Simulation summary

We ran HSE06 + spin-orbit coupling on hole transport in MoY2SiO8 [I-4, No. 82] (remark: The holes are so heavy that they may hop rather than move in bands, which the calculation assumes) and found that its largest ratio of power factor to scattering time at room temperature is 21 ×10¹⁰ W/(m K² s), its largest ratio of power factor to scattering time at 600 K is 21 ×10¹⁰ W/(m K² s) and its largest ratio of power factor to scattering time at 900 K is 21 ×10¹⁰ W/(m K² s).
When amorphous (Al2O3)0.425(Y2O3)0.242(SiO2)0.333 is calculated with r2SCAN (remark: a learned potential made the glass), the energy of formation (E_form) is -3.289 eV/atom.
We ran r²SCAN+rVV10 on RbCsSb2Se4 [C2, No. 5] and found that its magnitude of C_Q(Rb) is 10.1 MHz and its max. NQR freq. (Rb) is 5.07 MHz.
We ran r²SCAN+U on the lanthanum yttrium iron oxide La3YFe4O12 [Pm, No. 6] and found that its E(VB) − E(VB−1) in the spin channel of the valence-band maximum is 0.02 eV.
We ran r²SCAN with HSE06's shift on amorphous Ge12Sb48Te40 (at.%) (remark: a learned potential made the glass; this method failed a lab check: Tauc gap, between like materials) and found that its calculated Tauc band gap is 0.313 eV.
When In2PBi [I-42d, No. 122] (lattice fixed to that of In2AsBi) is calculated with HSE06, the calculated E_gap is 0.0 eV.
We ran r2SCAN on Sc4PdGa3 [P4/mmm] and found that its free-carrier plasma frequency is 3.28 eV, its root-mean-square Fermi velocity is 4.51 ×10⁵ m/s, its ρλ is 21.7 ×10⁻¹⁶ Ω m², its lowest plasma frequency ω_p is 2.32 eV, its maximum plasma frequency is 3.67 eV and its resistivity–mean free path product along the best axis is 17.4 ×10⁻¹⁶ Ω m².
We ran r²SCAN+U on the manganese indium oxide Mn5In3O12 [P1, No. 1] and found that its mean Mn Bader volume is 8.0 Å³, its mean In Bader volume is 11.5 Å³ and its mean O Bader volume is 11.5 Å³.
We ran r2SCAN on HoPd2Si2 [I4/mmm] and found that its elastic constant C11 is 213 GPa, its elastic constant C12 is 78.5 GPa, its elastic constant C13 is 125 GPa, its elastic constant C33 is 234 GPa, its elastic constant C44 is 70.1 GPa and its elastic constant C66 is 47.2 GPa.
When the junction between AlxGa1−xN (x = 0.1875) and InxAl1−xN (x = 0.0625) grown on GaN(0001) is calculated with HSE06 + spin-orbit coupling, the CBM of In0.0625Al0.9375N relative to Al0.1875Ga0.8125N is 0.761 eV, the calculated band gap E_g of Al0.1875Ga0.8125N is 3.572 eV and the calculated band gap E_g of In0.0625Al0.9375N is 4.718 eV.
When the La-Au-Ga compound La2Au6Ga [P-3m1, No. 164] is calculated with r2SCAN (remark: metallic, and in good metals electrons carry most of the heat), the bulk/shear modulus ratio is 4.62, the speed of sound (longitudinal) is 3.11 km/s, the v_t is 1.27 km/s, the v_m is 1.44 km/s, the characteristic Debye temperature Θ is 154 K and the minimum lattice thermal conductivity κ_min is 0.40 W m⁻¹ K⁻¹.
We ran r²SCAN+rVV10 with HSE06 band edges on Cd(Cs) in cesium holmium cadmium telluride CsHoCdTe3 [Cmcm, No. 63] (in the growth limit that most favours this defect) and found that its formation energy (charge +1, Fermi level at VBM) is 0.76 eV, its formation energy (charge 0, Fermi level at VBM) is 1.46 eV and its formation energy (charge -1, Fermi level at VBM) is 2.35 eV.